[r2SCAN+rVV10] PbSb4S7 (P21/m, #11): unit cell volume = 600.7 Å³, number of formula units Z = 2, volume per atom = 25.03 Å³
[MACE-MPA-0 (machine-learned potential)] Ba3CoTa2O9 (P-3m1, #164): unit cell volume = 213.4 Å³, number of formula units Z = 1, volume per atom = 14.23 Å³
[r2SCAN+rVV10] AlAsO4 (P21/c): volume of the conventional unit cell = 107.0 Å³, number of formula units Z = 2
[r2SCAN] La3CuO5 (P3m1): cell volume (72 atoms) = 1243 Å³
[PBEsol] Ti2Mn2VNiAl2 (P-4m2) (remark: doubtful): cell volume (Z = 1) = 104.5 Å³
[r2SCAN+D3(BJ)] Zr3Se4Te2 (P-3m1, #164): unit cell volume (Z = 1) = 245.8 Å³, volume per atom = 27.31 Å³
[PBEsol] Zr2PbO3 (P-6m2, #187): volume of the conventional unit cell (Z = 1) = 86.09 Å³
[PBE] CaS2O7 (P21, #4): unit-cell volume = 353.6 Å³, number of atoms in the cell = 20
[r2SCAN] hcp La: volume of the conventional unit cell = 76.02 Å³, number of atoms in the cell = 2, volume per atom = 38.01 Å³
[r2SCAN+U] Fe3V2Sb(PO4)6 (R3, #146): cell volume (hexagonal axes) = 1326 Å³, number of formula units Z = 3
[SG4] CoB2 (Pmmn, #59): volume of the unit cell (6 atoms) = 45.56 Å³
[r2SCAN] La4Pd2N (C2/m, #12): volume of the conventional unit cell = 353.5 Å³, number of atoms in the cell = 14
[r2SCAN+SOC] LaYPt2 (Amm2, #38): unit cell volume = 189.0 Å³, number of formula units Z = 2
[r2SCAN+rVV10] C18H8N2 (P21/c, #14): conventional cell volume (Z = 2) = 622.2 Å³
[MACE-MPA-0 (machine-learned potential)] Sn3PtS3Se3Te2 (Pm, #6) (remark: doubtful: it relaxed to a cell whose proportions differ from the given one's by over 8%): conventional cell volume (12 atoms) = 347.9 Å³
[PET-OMAD-S+D3(BJ) (machine-learned potential)] Sb2S3 (R-3m, #166): volume of the conventional unit cell (hexagonal axes, Z = 3) = 334.8 Å³
[r2SCAN] Cu2Ga3 (P-3m1): unit-cell volume = 74.65 Å³, number of atoms in the cell = 5
[r2SCAN] Heusler LiPd2Ge: conventional cell volume = 219.0 Å³, number of atoms in the cell = 16
[vdW-DF3-opt2] K2SrOsO6 (Fm-3m, #225): unit cell volume = 624.5 Å³, number of formula units Z = 4
[LDA] PtSiGe (Pmn21): cell volume V (Z = 2) = 97.74 Å³
[PBEsol] In4TeN3 (Pm-3m, #221): cell volume = 139.9 Å³, number of atoms in the cell = 8
[HISS] In3AsSb2 (P63mc, #186): unit-cell volume = 384.9 Å³, number of atoms in the cell = 12, volume per atom = 32.08 Å³
[r2SCAN] ThPdSn (R3m, #160): conventional cell volume (hexagonal axes, 27 atoms) = 676.6 Å³, volume per atom = 25.06 Å³
[PET-OMat-S (machine-learned potential)] In4N3P (P3m1, #156): unit-cell volume (8 atoms) = 146.9 Å³